Computed values

Calculations on Fe3Mn3Zr4Si2 (No. 187) with r²SCAN yield a mass density of 6.92 g/cm³, an energy relative to competing phases of 64 meV atom⁻¹, a cohesive energy of the solid of 5.06 eV/atom and an electronic DOS g(EF) of 0.47 per eV per atom.